Computed values

1. CaLa2Sn9 (P4/mmm): DFT (r2SCAN) unit cell volume 327.5 Å³, number of atoms in the cell 12